First-principles data

compound  space group  case  measured  functional  remark  result
VNb3C2P2  P3m1  -  -  DFT-PBEsol  -  lowest optical phonon at the zone centre (negative if imaginary) 133.3 cm⁻¹
baddeleyite-structured HfO2(001)/Cr(110) interface  -  -  -  r2SCAN+rVV10  this method failed a lab check: a work of adhesion's change between two substrates  work of separation 2.17 J/m²; work of adhesion (at most twice the metal's surface energy) 2.17 J/m²; contact angle 108 degrees
K2Pu2Cl7  Cmmm  -  -  r2SCAN+rVV10  -  net magnetic moment 1.00 μB/atom
tetragonal GdSi2  -  -  -  DFT (r2SCAN)  -  interband ε2 (3 eV) 13; interband ε2 (5 eV) 9.9
PdCu4Sb  F-43m  -  -  DFT (LDA)  -  volume 13.2 Å³/atom
C12H8Cl2N4Ni  Fdd2  -  -  r2SCAN+rVV10  -  elastic constant (C11) 26.2 GPa; elastic constant (C12) 14.9 GPa; elastic constant (C13) 4.4 GPa; elastic constant (C22) 45.7 GPa; elastic constant (C23) 7.8 GPa; elastic constant (C33) 36.0 GPa
LaPdZn  P63/mmc  -  -  DFT (r2SCAN)  -  volume 22.5 Å³/atom
LiBaLaTeS2  Pnma  -  -  DFT (r2SCAN)  -  formation energy -2.07 eV/atom
PbCd4Te4Se  Imm2  -  -  SCAN  doubtful: it includes the strain energy of another functional's geometry  energy of mixing from PbCd4Te5 and PbCd4Se5 in the Imm2 structure 0.810 meV/atom
Ca2Ni3ZnAs4  P-4m2  -  -  DFT (r2SCAN)  -  electrons per atom (filled shells, As 4p) 4.1; band centre from the Fermi level (filled shells, As 4p) -4.07 eV
RuO4  C2/c  at 1.5 GPa  -  HSE06+D3  -  lowest optical phonon at the zone centre (negative if imaginary) 53.13 cm⁻¹
Ti2MoNi  P4/mmm  -  -  DFT (r2SCAN)  -  volume 14.5 Å³/atom
Ti5Ni3  I4/mcm  -  -  DFT (r2SCAN)  -  states at the Fermi level 1.27 per eV per atom
Sr15Cu8MgIr8O48  P1  -  -  DFT (r2SCAN)  -  density 7.03 g/cm³; energy above competing phases 29 meV/atom; cohesive energy 4.95 eV/atom
SmRh4Sn6  I-42m  -  -  DFT (r2SCAN)  -  mean energy of a set of vacancies 0.97 eV
Cd2SnSi2O8  C2/m  S substituting for O (site 2 of 4), 1 in 16  -  hybrid DFT (HSE06)  doubtful: it includes the strain energy of another functional's geometry  substitution energy 3.84 eV
BaSrHfNbO6  F-43m  -  -  DFT (r2SCAN)  -  density 7.09 g/cm³
Ba2AgIn3Ga4  P-4m2  -  -  DFT (r2SCAN)  -  absorption of a small sphere in water (400 to 700 nm) 14 μm²/μm³; absorption of a small sphere in water (700 to 1350 nm) 6.0 μm²/μm³
LaPd4Zn  Cmmm  -3% isotropic strain within the (100) plane  -  PET-OMat-S (machine-learned potential)  -  energy relative to the unstrained cell 21.27 meV/atom; mean in-plane stress, positive in tension -6.255 GPa
ZnGa2O4(100) [Fd-3m] on Ge(100) [Fd-3m]  -  -  -  r2SCAN+rVV10  -  shortest distance across 1.75 Å; interface dipole 1.06 eV
Sn3WO6  C2/c  -  -  r2SCAN+rVV10 and r2SCAN  -  electron Frohlich coupling 2.92; electron polaron binding 136 meV; mean longitudinal polar phonon 45 meV
Fe4Zn5  I4/mmm  -  -  DFT (r2SCAN)  -  bulk modulus 126 GPa
CaGeTe2  Imma  -  -  DFT (r2SCAN)  -  formation energy -0.90 eV/atom
NaCuThS3  Cmcm  -  -  DFT (r2SCAN)  -  hole mass (along a) 1.4 m_e; hole mass (along b) 2.6 m_e; hole mass (along c) 3.9 m_e
Fe2Co3Ga  P-3m1  (11-21) face  -  DFT (r2SCAN)  -  surface energy 2.59 J/m2
SrWO4(001) [I41/a]/HfO2(001) [P42/nmc] heterojunction  -  -  -  r2SCAN+rVV10 with HSE06 band edges  -  valence offset (film less substrate) -0.53 eV; conduction offset (film less substrate) -0.89 eV
Na3AlF6  P21/c  -  formation enthalpy = -3318 kJ/mol, or -3.4389 eV/atom (cryolite, 298 K)  DFT (r2SCAN)  -  formation energy -3.42 eV/atom
NaLi2Ca3Mg3SbAs2Te3  P31m  -  -  DFT (r2SCAN)  -  shear modulus 27 GPa; Young's modulus 67 GPa
Zr3NiAl3Ge2  P-62m  -  -  DFT (r2SCAN)  -  interband ε2 (0.5 eV) 42; interband ε2 (0.75 eV) 34; interband ε2 (1 eV) 23; interband ε2 (1.25 eV) 26; interband ε2 (1.5 eV) 29; interband ε2 (2 eV) 21
CaRh4O8  R-3m  -  -  DFT (r2SCAN)  -  states at the Fermi level 0.33 per eV per atom
AuSeO3  P-1  -  -  r2SCAN+rVV10  -  depth of the self-trapped electron's level 1.05 eV; electron self-trapping energy 0.46 eV; depth of the level of an electron self-trapped on Au 1.05 eV
Y0.25Gd1.75Ti2O7  Fd-3m  configurationally random alloy  -  DFT (r2SCAN)  -  mixing energy 0.0 meV/atom; interaction parameter 0.002 eV per shared site; net spin moment 0.00 μB/atom; density 6.38 g/cm³; volume above Vegard's law 0.0 %